When V7Rh (No. 229) is calculated with a learned potential, harmonic, on a structure that the potential relaxed and DFT didn't, the frequency of the softest zone-centre optic mode with a machine-learning interatomic potential (negative when imaginary) is 153 cm-1, the highest Γ-point phonon frequency without LO-TO splitting (machine-learning potential) is 296 cm-1, the minimum phonon frequency over cell-doubling q-points with a machine-learned interatomic potential (negative values denote imaginary frequencies) is 104 cm-1, the frequency of the most unstable phonon mode with a machine-learned interatomic potential (negative, or 0 if all modes are stable) is 0 cm-1, the MLIP maximum phonon frequency is 310 cm-1 and the mean phonon frequency ⟨ω⟩ (MLIP) is 213 cm-1.
We ran PET-MAD, harmonic, on a structure that the potential relaxed and DFT didn't on HfAgSn2 (No. 129) and found that its frequency of the softest zone-centre optic mode with a machine-learning interatomic potential (negative when imaginary) is 65 cm-1, its highest Γ-point phonon frequency without LO-TO splitting (machine-learning potential) is 171 cm-1, its minimum phonon frequency over cell-doubling q-points with a machine-learned interatomic potential (negative values denote imaginary frequencies) is 33 cm-1, its frequency of the most unstable phonon mode with a machine-learned interatomic potential (negative, or 0 if all modes are stable) is 0 cm-1, its MLIP maximum phonon frequency is 187 cm-1 and its mean phonon frequency ⟨ω⟩ (MLIP) is 115 cm-1.
We ran a learned potential, harmonic, on a structure that the potential relaxed and DFT didn't on ordered BeGe0.5Si0.5P2 (No. 82) and found that its frequency of the softest zone-centre optic mode with a machine-learning interatomic potential (negative when imaginary) is 166 cm-1, its highest Γ-point phonon frequency without LO-TO splitting (machine-learning potential) is 622 cm-1, its minimum phonon frequency over cell-doubling q-points with a machine-learned interatomic potential (negative values denote imaginary frequencies) is 111 cm-1, its frequency of the most unstable phonon mode with a machine-learned interatomic potential (negative, or 0 if all modes are stable) is 0 cm-1, its MLIP maximum phonon frequency is 639 cm-1 and its mean phonon frequency ⟨ω⟩ (MLIP) is 369 cm-1.
We ran a learned potential, harmonic, on a structure that the potential relaxed and DFT didn't on AgCuHgSnS4 (No. 82) and found that its frequency of the softest zone-centre optic mode with a machine-learning interatomic potential (negative when imaginary) is 30 cm-1, its highest Γ-point phonon frequency without LO-TO splitting (machine-learning potential) is 359 cm-1, its minimum phonon frequency over cell-doubling q-points with a machine-learned interatomic potential (negative values denote imaginary frequencies) is 29 cm-1, its frequency of the most unstable phonon mode with a machine-learned interatomic potential (negative, or 0 if all modes are stable) is 0 cm-1, its MLIP maximum phonon frequency is 369 cm-1 and its mean phonon frequency ⟨ω⟩ (MLIP) is 180 cm-1.
We ran PET-MAD, harmonic, on a structure that the potential relaxed and DFT didn't on Mo4Te3 (No. 11) and found that its frequency of the softest zone-centre optic mode with a machine-learning interatomic potential (negative when imaginary) is 2 cm-1, its highest Γ-point phonon frequency without LO-TO splitting (machine-learning potential) is 259 cm-1, its minimum phonon frequency over cell-doubling q-points with a machine-learned interatomic potential (negative values denote imaginary frequencies) is 1 cm-1, its frequency of the most unstable phonon mode with a machine-learned interatomic potential (negative, or 0 if all modes are stable) is 0 cm-1, its MLIP maximum phonon frequency is 262 cm-1 and its mean phonon frequency ⟨ω⟩ (MLIP) is 128 cm-1.